Calculated properties

Formula; Space group; Method; Phonon energy at which the cumulative resistivity at 77 K reaches 50% of its total [meV]
In₆PtSr; #123; PBEsol + SOC; 7.0